Calculated properties

With TM, we obtain for NbAlCo$_4$ (F$\bar{4}$3m) (remark: another spin order may be lower) a net moment of 2.85 μB per formula unit. Calculations on Na2AuAs (F-43m) with DFT-r2SCAN yield a total magnetic moment per formula unit of 0.00 μB. With DFT-PBE, we obtain for CoAg$_2$Cu (P4mm) (remark: another spin order may be lower) a total spin moment per formula unit of 1.65 μB. Calculations on Co$_5$Al (P$\bar{6}$2m) with DFT (LDA) yield a magnetic moment of 6.14 μB/formula unit. Calculations on CdFe$_4$V$_2$O$_{12}$ (Cmce) with r2SCAN+U yield a total spin moment of 0.00 μB per formula unit. With r2SCAN+rVV10, we obtain for BaY$_2$Se$_4$ (Pnma) a total magnetic moment of 0.00 μB/formula unit. With DFT-r2SCAN, we obtain for Fe3Co4Ge (Im-3m) a magnetic moment per formula unit of 15.67 μB. Calculations on K$_4$NiV$_2$O$_6$ (C2/m) with PBE+U yield a total magnetic moment of 0.00 μB/formula unit. With DFT-r2SCAN, we obtain for Na$_2$TiGe$_2$O$_7$ (P$\bar{1}$) a magnetic moment of 0.00 μB/formula unit. Calculations on AlVF$_5$ (Immm) with r2SCAN+U yield a net magnetic moment of 3.00 μB per formula unit. With r2SCAN+U, we obtain for Sm$_2$Gd$_2$Cu$_2$TiO$_{10}$ (P2$_1$) (remark: 4f moments left out) a net magnetic moment of 0.00 μB per formula unit. With DFT-r2SCAN, we obtain for Ba1 O4 Rb1 Ru1 (P4/nmm) a net magnetic moment per formula unit of 0.00 μB. With r2SCAN+rVV10, we obtain for ErBi (Fm-3m) (remark: 4f moments left out) a magnetic moment of 0.00 μB per formula unit. Calculations on ZrW15C16 (Fmm2) with DFT-r2SCAN yield a total spin moment of 0.00 μB per formula unit. Calculations on Fe3Ni (Fm-3m) with DFT-r2SCAN yield a net moment of 9.34 μB/formula unit. Calculations on Mg2Co5GaSi2 (P4/mbm) with DFT-r2SCAN yield a total magnetic moment per formula unit of 0.00 μB.